First-principles data

Mg2PdSi [P63/mmc]; DFT-r2SCAN; real part of the relative permittivity at 633 nm: 4.7; imaginary relative permittivity (2nk) at 633 nm: 21